| Formula | Space group | Case | Theory | Remark | Result |
|---|---|---|---|---|---|
| Ca2Cu3PdGe2P2 | No. 5 | - | PET-OMat-S (machine-learned potential) | without LO-TO splitting | top zone-centre optical mode 314 cm^-1 |
| Sc2Rh4ZnIn | No. 166 | - | DFT (r2SCAN) | - | ε_1 at 633 nm -6.0; imaginary permittivity ε″ at 633 nm 14 |
| yttrium fluoride | No. 176 | Cu interstitial (Cu(i)), under the most favorable growth conditions for the defect | r²SCAN with HSE06 band edges | further charges may be stable | defect formation energy at the valence band maximum (q = +3) -8.59 eV; defect formation energy at the valence band maximum (q = +2) -7.55 eV; defect formation energy at the valence band maximum (q = +1) -3.69 eV; defect formation energy at the valence band maximum (q = 0) 4.50 eV; defect formation energy at the valence band maximum (q = -1) 13.03 eV |
| SrCa7Mn5Ti3O22 | P1 | - | r²SCAN+U | - | energy separation between the spin-up and spin-down valence band maxima 0.26 eV; fully spin-polarised energy range at the bottom of the conduction band 1.06 eV |
| cubic boron nitride | - | - | DFT (r2SCAN) | - | magnetic moment 0.00 μ_B/atom |
| bismuth diselenide | No. 12 | - | r²SCAN+rVV10 | - | vib. free energy (50 K) 19 meV atom⁻¹; vib. free energy (100 K) 11 meV atom⁻¹; vib. free energy (200 K) -18 meV atom⁻¹; vib. free energy (298 K) -59 meV atom⁻¹; vib. free energy (600 K) -230 meV atom⁻¹; vib. free energy (1000 K) -515 meV atom⁻¹ |
| VPt | No. 11 | - | DFT (LDA) | - | electronic density of states near the Fermi level (within about 0.2 eV) 0.989 states/eV per atom; average v_F 3.132 10⁵ m/s |
| HfTiRuFe | P4mm | - | DFT (PBEsol) | - | formation enthalpy -0.56 eV atom⁻¹ |
| Zr4InC2Sb | No. 187 | - | DFT (r2SCAN) | - | ε″ (interband, 3 eV) 11; ε″ (interband, 5 eV) 11 |
| ordered Mg0.25Cd0.75Te | No. 215 | - | r²SCAN+rVV10 | - | closest Mg–Te contact distance 2.78 Å; closest Cd–Te contact distance 2.82 Å |
| MoSe2(0001) [P6_3/mmc] on top of Mg2NF(001) [I4_1/amd] | - | - | r²SCAN+rVV10 with HSE06 band edges | - | valence-band offset (MoSe2 minus Mg2NF) -0.10 eV; conduction-band offset (MoSe2 minus Mg2NF) -2.37 eV |
| Fe6Ni5Pt | Cmmm | - | DFT (r2SCAN) | - | mean atoms-in-molecules (AIM) basin volume for Fe 10.6 Å³; mean atoms-in-molecules (AIM) basin volume for Ni 11.7 Å³; mean atoms-in-molecules (AIM) basin volume for Pt 17.8 Å³ |
| ordered Ga2S2Se0.5Te0.5 | No. 12 | - | DFT (LDA) | - | electronic density of states near the Fermi level (within about 0.2 eV) 0.429 states/eV per atom |
| Cr2P3TeO12 | No. 9 | - | r²SCAN+U | - | energy above the ground-state hull 94 meV atom⁻¹; mass density 3.76 g/cc; formation energy with SOC -2.171 eV atom⁻¹ |
| TiTa2NbC2 | No. 6 | - | DFT (LDA) | - | electronic density of states near the Fermi level (within about 0.2 eV) 0.691 states/eV per atom |
| BaCu2Ge2 | No. 139 | - | DFT (r2SCAN) | - | color coordinate L* 75; redness (a*) -1; CIELAB yellow-blue coordinate b* 0.00; CIE 1976 a,b chroma 1 |
| Sr2Si(001) [Pnma] with an Y3Ge4(001) [Cmcm] overlayer | - | - | r²SCAN+rVV10 with HSE06 band edges | this method failed a lab check: a barrier's change between two metals on one substrate | Φ_Bn 0.534 eV; Φ_Bp 0.258 eV |
| In2O(PO4) | No. 2 | - | AMSET without the carriers' screening of phonons (r²SCAN's bands fitted to HSE06's, with spin-orbit coupling) | - | POP share of the total hole scattering rate at 900 K (pure crystal) 88 %; best-to-worst-axis S²σ ratio at 900 K from AMSET, at the hole concentration that maximises the best-axis S²σ 1.5; doping-optimised p-type AMSET power factor along the most favourable axis at 900 K 1.2 μW/(cm K²); AMSET-predicted p-type electrical conductivity at a carrier density of 10¹⁹ cm⁻³ and T = 900 K 0.00 S/cm; hole mobility at p = 10¹⁹ cm⁻³ and 900 K (AMSET) 0.0 cm²/(V s) |
| MoBr6 | No. 148 | 2 GPa | DFT (LDA) | without LO-TO splitting | top zone-centre optical mode 239 cm^-1 |
| CdPdF6 | R-3 | - | DFT (r2SCAN) | - | rate of change of the band gap with pressure 46.9 meV/GPa; calculated dE_g/d ln V -1.48 eV; calculated derivative of the smallest direct gap with respect to ln V -1.48 eV; K 31.5 GPa |
| IrBiP | No. 14 | - | hybrid DFT (HSE06) | - | calculated VBM–CBM gap 0.43 eV |
| barium hexafluorotitanate | No. 166 | O atom occupying a F lattice site (OF) | hybrid DFT (HSE06) | - | charge-state transition level (3+/2+) referenced to the VBM 0.51 eV; charge-state transition level (3+/2+) under the CBM 6.20 eV; charge-state transition level (2+/+) referenced to the VBM 1.34 eV; charge-state transition level (2+/+) under the CBM 5.37 eV; charge-state transition level (+/0) referenced to the VBM 2.03 eV; charge-state transition level (+/0) under the CBM 4.68 eV |
| Ba2Pd3Au | No. 166 | - | DFT (r2SCAN) | - | ε″ (interband, 3 eV) 12; ε″ (interband, 5 eV) 5.6 |
| Ti3Rh6Al | No. 11 | - | DFT (r2SCAN) | - | average net Bader charge per Ti atom 1.51 e; average net Bader charge per Rh atom -1.09 e; average net Bader charge per Al atom 1.98 e |